{"formula": "Cu4 Se4 Ti1", "sg": "I-42m", "xc": "r2SCAN+rVV10", "unit-cell volume [Å³]": 349.2, "number of atoms in the cell": 18}
{"formula": "Ba1 O6 Sr1 Zr2", "sg": "Amm2", "xc": "GGA-PBEsol", "unit cell volume [Å³]": 288.6, "number of atoms in the cell": 20, "volume per atom [Å³]": 14.43}
{"formula": "Ag1 At3 K4", "sg": "Cmmm", "xc": "r2SCAN+rVV10", "unit-cell volume [Å³]": 720.0, "number of atoms in the cell": 16}
{"formula": "C1 N1 Ta1 W1", "sg": "Pmm2", "xc": "GGA-PBE", "volume of the unit cell (4 atoms) [Å³]": 43.14}
{"formula": "Mo1 S1 Se1", "sg": "P-6m2", "xc": "PBE+D3(BJ)", "cell volume [Å³]": 110.8, "number of formula units Z": 2, "volume per atom [Å³]": 18.47}
{"formula": "Ga1 K1 Si1", "sg": "P-6m2", "xc": "r2SCAN+D4", "unit cell volume [Å³]": 80.05, "number of atoms in the cell": 3}
{"formula": "C1 Ge1 Pb1 Sn1", "sg": "P3m1", "xc": "GGA-PBEsol", "unit cell volume [Å³]": 92.98, "number of atoms in the cell": 4, "volume per atom [Å³]": 23.25}
{"formula": "Ga7 Ir10 Sc3", "sg": "C2/m", "xc": "r2SCAN meta-GGA", "unit-cell volume [Å³]": 582.4, "number of formula units Z": 2}
{"formula": "Au3 Ge1", "sg": "Pmmn", "xc": "r2SCAN meta-GGA", "remark": "doubtful: it relaxed to a cell whose proportions differ from the given one's by over 8%", "unit cell volume (Z = 2) [Å³]": 143.3}
{"formula": "calcium hexafluorosilicate (CaSiF6)", "sg": "Fm-3m", "xc": "r2SCAN meta-GGA", "unit cell volume (32 atoms) [Å³]": 486.7}
{"formula": "Si4 Ta1 Ti2 Zr1", "sg": "Cmmm", "xc": "GGA-PBEsol", "unit cell volume [Å³]": 246.4, "number of atoms in the cell": 16}
{"formula": "Co1 P1 Ru1", "sg": "F-43m", "xc": "DFT-LDA", "unit cell volume [Å³]": 146.6, "number of formula units Z": 4}
{"formula": "CuAlSeS", "sg": "Cc", "xc": "Hartree-Fock", "unit cell volume [Å³]": 366.6, "number of formula units Z": 4}
{"formula": "B2 S1 Sb1 Zr4", "sg": "P-6m2", "xc": "GGA-PBEsol", "unit cell volume [Å³]": 137.8, "number of atoms in the cell": 8}
{"formula": "C3 Hf1 Mo2", "sg": "P-3m1", "xc": "LAK", "volume of the conventional unit cell (Z = 1) [Å³]": 67.12, "volume per atom [Å³]": 11.19}
{"formula": "NaCoF3", "sg": "Pnma", "xc": "GGA-PBEsol", "remark": "not the ground state", "unit-cell volume (Z = 4) [Å³]": 231.3}